DFT results

formula & space group & theory & result \\
\hline
tetragonal AuCuBi$_{2}$O$_{2}$Se$_{2}$ & P-4m2 & MACE-MPA-0 (machine-learned potential) & unit cell volume 149.6 Å³; number of atoms in the cell 8 \\
Nb2CrCo3 & P63/mmc & PET-OMat-S (machine-learned potential) & unit cell volume (Z = 2) 155.4 Å³ \\
Hf2Ga2Al & C2/m & r2SCAN meta-GGA & unit cell volume 354.0 Å³; number of formula units Z 4 \\
cuprite Cu$_{2}$O & - & r2SCAN0 & unit cell volume (6 atoms) 77.37 Å³ \\